DFT results

Ba2Pt3SbO12 [R-3m] / DFT-r2SCAN / computed band gap in the presence of spin-orbit coupling: 0.00 eV